First-principles data

| compound | symmetry | theory | mean plasma frequency [eV] |
|---|---|---|---|
| Se4Zr3 | P6_3/m | r²SCAN, from the Fermi surface | 1.82 |
| Ge3Ru2Y3 | Cmcm | r²SCAN, from the Fermi surface | 2.16 |
| Co2PaU | C2 | r²SCAN, from the Fermi surface | 2.59 |
| ThPaPt2 | P21/c | r²SCAN, from the Fermi surface | 2.59 |
| Mo3P2V3 | I222 | r²SCAN, from the Fermi surface | 1.85 |
| Au3Cd2Nb2 | I4/mmm | r²SCAN+rVV10, from the Fermi surface | 5.46 |
| LaTe5 | P4/nmm | r²SCAN+rVV10, from the Fermi surface | 6.80 |
| NbSiTi2 | I-4 | PBEsol, from the Fermi surface | 1.26 |
| N2Si2Sr3 | P2_1/m | r²SCAN, from the Fermi surface | 2.22 |
| AlCu17Ni3Zr13 | P1 | r²SCAN, from the Fermi surface | 1.42 |
| RuSc3 | I-42m | r²SCAN, from the Fermi surface | 1.66 |
| Heusler GaNbRu2 | Fm-3m | r²SCAN, from the Fermi surface | 1.22 |
| KLu2Zn3Ge3 | P-6m2 | r²SCAN, from the Fermi surface | 3.09 |
| Mo3Si3Ti2 | I4/m | r²SCAN+rVV10, from the Fermi surface | 2.57 |
| RbTh2Se6 | Immm | r²SCAN+rVV10, from the Fermi surface | 3.99 |
| RhSn | P21/c | r²SCAN, from the Fermi surface | 2.22 |